Calculations on Ge3Si (Imm2, no. 44) with DFT (PBEsol) yield a cell volume V of 354.3 Å³ and a number of atoms in the cell of 16.
Calculations on CoPtSe4 (P2/m, no. 10) with rVV10 yield a cell volume V (Z = 1) of 120.9 Å³.
With PET-OMat-S (machine-learned potential), we obtain for Ag4Nb (I4/m, no. 87) a cell volume V of 178.0 Å³ and a number of formula units Z of 2.
Calculations on Ba2ZnAsBi (P21/m) with DFT (r2SCAN) yield a cell volume V of 363.1 Å³, a number of atoms in the cell of 10 and a volume per atom of 36.31 Å³.
Calculations on NiSb2Zn (P-3m1, no. 164) with DFT (PBE) yield a cell volume V (4 atoms) of 81.08 Å³.
With CHGNet 0.3.0 (machine-learned potential), we obtain for hexagonal La2O3 (P-3m1) a cell volume V (Z = 1) of 83.46 Å³.
With r²SCAN+D3(BJ), we obtain for tin ditelluride (SnTe2) (P21/c, no. 14) a cell volume V of 444.7 Å³ and a number of formula units Z of 4.
With rSCAN, we obtain for Be3La2As4 (P-6m2) a cell volume V of 219.0 Å³ and a number of formula units Z of 1.
With DFT-LDA, we obtain for AlPd (R-3m, no. 166) a cell volume V (hexagonal axes, Z = 3) of 82.52 Å³ and a volume per atom of 13.75 Å³.
With DFT (PBE), we obtain for EuIn2 (P6/mmm, no. 191) a cell volume V (3 atoms) of 84.39 Å³ and a volume per atom of 28.13 Å³.
With DFT-LDA, we obtain for CuAsH4 (Cmmm) a cell volume V (12 atoms) of 102.0 Å³.
Calculations on I2KO6Rb (Pm, no. 6) with hybrid DFT (HSE06) yield a cell volume V (10 atoms) of 187.3 Å³ and a volume per atom of 18.73 Å³.
With r²SCAN+rVV10, we obtain for Bi2Cu2Se5 (R-3m, no. 166) a cell volume V (hexagonal axes, Z = 12) of 2677 Å³ and a volume per atom of 24.79 Å³.
With DFT (r2SCAN), we obtain for ZrRh2Ga (Fm-3m) a cell volume V of 249.2 Å³ and a number of formula units Z of 4.
Calculations on scheelite-type lutetium orthovanadate with DFT (r2SCAN) yield a cell volume V of 273.3 Å³ and a number of formula units Z of 4.
Calculations on Ba4Zn6AlTlSn8 (I-42m) with hybrid DFT (HSE06) yield a cell volume V (Z = 2) of 1073 Å³.
Calculations on zinc gallium telluride (ZnGa2Te4) (I-42m, no. 121) with PET-MAD-S 1.6 (machine-learned potential) yield a cell volume V of 427.5 Å³ and a number of formula units Z of 2.
Calculations on HfFeAg4 (F-43m) with DFT (PBEsol) yield a cell volume V of 415.9 Å³ and a number of atoms in the cell of 24.
Calculations on CaSr2Te3 (P-3m1, no. 164) with PET-OMAD-S (machine-learned potential) yield a cell volume V (Z = 1) of 205.9 Å³.
With PET-OMat-S (machine-learned potential), we obtain for AlAsPTl (P3m1, no. 156) a cell volume V of 103.1 Å³, a number of formula units Z of 1 and a volume per atom of 25.77 Å³.
With N12, we obtain for CaAl2Si2-type BaMg2As2 (P-3m1) a cell volume V (Z = 1) of 130.3 Å³.
Calculations on Na2LaScSeS3 (Pm) with vdW-DF3-opt2 yield a cell volume V (Z = 1) of 186.0 Å³ and a volume per atom of 23.24 Å³.
Calculations on CaCu2Sn2 (P4/nmm, no. 129) with DFT (r2SCAN) yield a cell volume V of 209.8 Å³ and a number of atoms in the cell of 10.
Calculations on Au3IrLa2Lu2 (Pm, no. 6) with DFT (r2SCAN) yield a cell volume V of 193.3 Å³ and a number of formula units Z of 1.